| formula | space group | method | result |
|---|---|---|---|
| C₂₀H₁₄MnO₁₀ | No. 2 | rVV10 | net magnetic moment 5.00 μB/formula unit |
| ScNi₄Pb | No. 216 | DFT (r2SCAN) | net moment per formula unit 0.00 μB |
| Cs3TaS4 | Pnma | r2SCAN+rVV10 | total magnetic moment 0.00 μB per formula unit |
| WTiS₃Te | No. 156 | PBE+D3(BJ) | total spin moment 0.38 μB/formula unit |